First-principles data

Fm-3m CaSe(100) on Fm-3m GeTe(100) by r2SCAN+rVV10 with HSE06 band edges → valence-band edge of CaSe above that of GeTe -1.62 eV, conduction-band edge of CaSe above that of GeTe 0.949 eV
Mn3Si on amorphous HfO2 by r2SCAN (remark: a learned potential made the glass; this method failed a lab check: effective work function on HfO₂) → Φ_m,eff 3.975 eV